AcNaO<sub>2</sub> [P2<sub>1</sub>/c], temperature: 300 by r2SCAN+rVV10 → κ<sub>L</sub> along the highest-κ direction at 300 K (r2SCAN, BTE) 2.35 W/mK, isotopically pure average lattice thermal conductivity at 300 K (r2SCAN, BTE) 1.97 W/mK, four-phonon contribution to the total scattering rate of heat-carrying phonons at 300 K (BTE, r2SCAN) 11.0 %, phonon MFP at 50% of cumulative κ<sub>L</sub> at 300 K from the Boltzmann transport equation with r2SCAN 19.2 nm, lattice contribution to the thermal conductivity along a at 300 K (Boltzmann transport, r2SCAN functional) 2.13 W/mK, κ<sub>ph</sub>(300 K) parallel to b from the Peierls–Boltzmann equation at the r²SCAN level 1.61 W/mK